{"compound": "CoAg", "space_group": "Cmmm", "method": "r2SCAN", "remark": "another spin order may be lower", "total magnetic moment [μB/formula unit]": 1.96}
{"compound": "GdCo2Be3", "space_group": "P6/mmm", "method": "r2SCAN", "magnetic moment [μB/formula unit]": 0.00}
{"compound": "FeCo2Pt", "space_group": "Pmmm", "method": "PBE", "remark": "another spin order may be lower", "net magnetic moment per formula unit [μB]": 6.37}
{"compound": "FeI4Li", "space_group": "#10", "method": "rev-vdW-DF2", "remark": "another spin order may be lower", "total spin moment [μB/formula unit]": 4.12}
{"compound": "Fe6IrNb", "space_group": "#123", "method": "OFR2", "remark": "another spin order may be lower", "total spin moment per formula unit [μB]": 13.89}
{"compound": "CaO6Ru2Zr", "space_group": "#155", "method": "PBE", "remark": "another spin order may be lower", "magnetic moment per formula unit [μB]": 1.57}
{"compound": "AcB3O6", "space_group": "C2/c", "method": "r2SCAN", "total spin moment [μB/formula unit]": 0.00}
{"compound": "SSeV", "space_group": "#186", "method": "PBE+D3(BJ)", "remark": "other calculations of this phase find no net moment", "net magnetic moment [μB/formula unit]": 0.80}